Simulation summary

Calculations on Co2AlSi in Immm with HSE06 yield a volume of the conventional unit cell (8 atoms) of 86.49 Å³.
With SevenNet-l3i5 (machine-learned potential), we obtain for Cd2In3MnS8 in R-3m a conventional cell volume (hexagonal axes) of 966.5 Å³ and a number of atoms in the cell of 42.
Calculations on LuI2 in Fm-3m with PBEsol yield a unit cell volume of 393.6 Å³ and a number of atoms in the cell of 12.
Calculations on Ti3Cu4Ga2 in P-62m with optB88-vdW yield a unit cell volume of 129.6 Å³ and a number of formula units Z of 1.
With PBEsol, we obtain for Cu6Hf2TiAs6 in P-31m a unit cell volume (Z = 1) of 244.0 Å³.
Calculations on K2Mn2AsP in P4mm with r2SCAN yield a conventional cell volume (6 atoms) of 142.6 Å³.
With LDA, we obtain for Ti2CoMg in F-43m a cell volume V (Z = 4) of 228.8 Å³.
Calculations on GeSeTe in I212121 with PBEsol+D3 (remark: doubtful: it relaxed to a cell whose proportions differ from the given one's by over 8%) yield a volume of the unit cell (12 atoms) of 347.5 Å³.
With r2SCAN, we obtain for KLiGeO3 in Cmcm a cell volume V (Z = 4) of 288.2 Å³.
Calculations on BaInO2I in Cmcm with r2SCAN+D3(BJ) yield a conventional cell volume (20 atoms) of 508.7 Å³.
Calculations on ScAu3 in I4/mmm with r2SCAN yield a unit cell volume (Z = 2) of 143.7 Å³.
With PET-OMAD-S (machine-learned potential), we obtain for CuPb4Se4S4 in R3m a cell volume (hexagonal axes) of 998.4 Å³, a number of formula units Z of 3 and a volume per atom of 25.60 Å³.